LDA predicts that ordered Ge0.5Si0.5O2 in Cmmm has a unit-cell volume (12 atoms) of 101.9 Å³ and a volume per atom of 8.489 Å³. r2SCAN+rVV10 gives Y2AgAuS4 in P-6m2 a unit-cell volume (Z = 1) of 211.0 Å³. LC-ωPBE gives ordered Mg0.8Zn0.2S0.8Te0.2 in I-4 a unit-cell volume of 464.8 Å³ and a number of atoms in the cell of 20. SevenNet-0 (machine-learned potential) predicts that CeCu2Al3 in P6/mmm has a unit-cell volume (6 atoms) of 102.6 Å³. r2SCAN+rVV10 predicts that Cs2MgI3Br in Immm has a unit-cell volume (14 atoms) of 588.7 Å³ and a volume per atom of 42.05 Å³. r²SCAN gives LiMgSc8Cd2Zn4 in P2/m a unit-cell volume (Z = 1) of 322.8 Å³ and a volume per atom of 20.17 Å³. r2SCAN+rVV10 gives Ba2CrRuO6 in Fm-3m a unit-cell volume of 496.8 Å³, a number of atoms in the cell of 40 and a volume per atom of 12.42 Å³. PBEsol predicts that ZnSnPAs in Pmm2 has a unit-cell volume (Z = 1) of 96.57 Å³ and a volume per atom of 24.14 Å³.